Simulation summary

| compound | symmetry | method | CIE L* | colour parameter a* | b* (CIELAB color) | CIELAB chroma C* |
|---|---|---|---|---|---|---|
| orthorhombic Al₃La₂Zn | Fmmm, No. 69 | DFT-r2SCAN | 78 | 2 | 2 | 2 |
| orthorhombic BaCaGe₂Ni₃ | Pmma, No. 51 | DFT-r2SCAN | 76 | -2 | 4 | 4 |
| monoclinic GeNSnSr₂ | P2₁/m, No. 11 | r²SCAN+rVV10 | 67 | 2 | -2 | 3 |
| orthorhombic Nb₁₂Sb₃Ta | Pmmm, No. 47 | DFT-r2SCAN | 81 | 1 | 2 | 2 |
| Ru2GaAl | Fm-3m | DFT-r2SCAN | 60 | 18 | -14 | 23 |
| Ni4Rh5 | I4/mmm | DFT-r2SCAN | 88 | -1 | 2 | 2 |
| orthorhombic FIn₃Ir | Cmmm, No. 65 | r²SCAN+rVV10 | 48 | 3 | -17 | 17 |
| tetragonal Cu₂InPt₉ | P4/mmm, No. 123 | DFT-r2SCAN | 86 | -1 | 4 | 4 |